Computed values

Calculations on NbPSe in Immm with DFT-r2SCAN yield a R at λ = 450 nm of 51 %, a R at λ = 550 nm of 47 %, a R at λ = 633 nm of 45 % and a R at λ = 650 nm of 44 %.
With DFT-r2SCAN, we obtain for Ca2Ir3PdSi4 in P-4m2 a R at λ = 450 nm of 47 %, a R at λ = 550 nm of 60 %, a R at λ = 633 nm of 66 % and a R at λ = 650 nm of 67 %.
Calculations on La2TiPd9 in P4/mmm with DFT-r2SCAN yield a R at λ = 450 nm of 54 %, a R at λ = 550 nm of 51 %, a R at λ = 633 nm of 51 % and a R at λ = 650 nm of 51 %.
With DFT-r2SCAN, we obtain for Mg3Ag2Ga3 in Cmcm a R at λ = 450 nm of 72 %, a R at λ = 550 nm of 68 %, a R at λ = 633 nm of 66 % and a R at λ = 650 nm of 66 %.
With DFT-r2SCAN, we obtain for SrCdSi in P63/mmc a R at λ = 450 nm of 45 %, a R at λ = 550 nm of 54 %, a R at λ = 633 nm of 58 % and a R at λ = 650 nm of 57 %.
Calculations on TiFe2Ni9 in P4/mmm with DFT-r2SCAN yield a R at λ = 450 nm of 66 %, a R at λ = 550 nm of 67 %, a R at λ = 633 nm of 68 % and a R at λ = 650 nm of 68 %.
Calculations on HfCoNiAl in F-43m with DFT-r2SCAN yield a R at λ = 450 nm of 36 %, a R at λ = 550 nm of 55 %, a R at λ = 633 nm of 56 % and a R at λ = 650 nm of 56 %.
Calculations on La4CuIn in C2/c with DFT-r2SCAN yield a R at λ = 450 nm of 62 %, a R at λ = 550 nm of 66 %, a R at λ = 633 nm of 65 % and a R at λ = 650 nm of 65 %.
Calculations on Ca2Ni3CuGe4 in P-4m2 with DFT-r2SCAN yield a R at λ = 450 nm of 41 %, a R at λ = 550 nm of 54 %, a R at λ = 633 nm of 62 % and a R at λ = 650 nm of 63 %.
Calculations on TiMn4Al3 in P4/mmm with DFT-r2SCAN yield a R at λ = 450 nm of 46 %, a R at λ = 550 nm of 50 %, a R at λ = 633 nm of 52 % and a R at λ = 650 nm of 52 %.
Calculations on CaY6S8 in Fm-3m with DFT-r2SCAN yield a R at λ = 450 nm of 5 %, a R at λ = 550 nm of 10 %, a R at λ = 633 nm of 52 % and a R at λ = 650 nm of 59 %.
Calculations on Cu2Ag7 in I4/mmm with DFT-r2SCAN yield a R at λ = 450 nm of 62 %, a R at λ = 550 nm of 86 %, a R at λ = 633 nm of 95 % and a R at λ = 650 nm of 96 %.
Calculations on Ni5GeB in P4/mmm with DFT-r2SCAN yield a R at λ = 450 nm of 58 %, a R at λ = 550 nm of 62 %, a R at λ = 633 nm of 61 % and a R at λ = 650 nm of 61 %.
Calculations on Au4Ga3Sb3 in P3m1 with DFT-r2SCAN yield a R at λ = 450 nm of 72 %, a R at λ = 550 nm of 72 %, a R at λ = 633 nm of 74 % and a R at λ = 650 nm of 73 %.
With DFT-r2SCAN, we obtain for Au4BiSb3 in Pm-3m a R at λ = 450 nm of 83 %, a R at λ = 550 nm of 77 %, a R at λ = 633 nm of 76 % and a R at λ = 650 nm of 77 %.
Calculations on ZrRuP in Pnma with DFT-r2SCAN yield a R at λ = 450 nm of 49 %, a R at λ = 550 nm of 49 %, a R at λ = 633 nm of 56 % and a R at λ = 650 nm of 55 %.
With DFT-r2SCAN, we obtain for YTi4Rh5 in P4/mmm a R at λ = 450 nm of 48 %, a R at λ = 550 nm of 44 %, a R at λ = 633 nm of 47 % and a R at λ = 650 nm of 48 %.
Calculations on LaAg4Al in Cmmm with DFT-r2SCAN yield a R at λ = 450 nm of 45 %, a R at λ = 550 nm of 60 %, a R at λ = 633 nm of 68 % and a R at λ = 650 nm of 69 %.
With DFT-r2SCAN, we obtain for Ca3Cu4Sn4 in C2/m a R at λ = 450 nm of 40 %, a R at λ = 550 nm of 50 %, a R at λ = 633 nm of 53 % and a R at λ = 650 nm of 53 %.
Calculations on BaNi8P4 in I4/m with DFT-r2SCAN yield a R at λ = 450 nm of 47 %, a R at λ = 550 nm of 48 %, a R at λ = 633 nm of 55 % and a R at λ = 650 nm of 57 %.
With DFT-r2SCAN, we obtain for Nb2WRh in P4/mmm a R at λ = 450 nm of 61 %, a R at λ = 550 nm of 65 %, a R at λ = 633 nm of 69 % and a R at λ = 650 nm of 70 %.
With DFT-r2SCAN, we obtain for Sr2GaGe3 in Cm a R at λ = 450 nm of 46 %, a R at λ = 550 nm of 42 %, a R at λ = 633 nm of 39 % and a R at λ = 650 nm of 38 %.
With DFT-r2SCAN, we obtain for PdPtIn2 in Fm-3m a R at λ = 450 nm of 43 %, a R at λ = 550 nm of 43 %, a R at λ = 633 nm of 42 % and a R at λ = 650 nm of 50 %.
With DFT-r2SCAN, we obtain for SrLaCu10 in Pmmm a R at λ = 450 nm of 50 %, a R at λ = 550 nm of 56 %, a R at λ = 633 nm of 63 % and a R at λ = 650 nm of 67 %.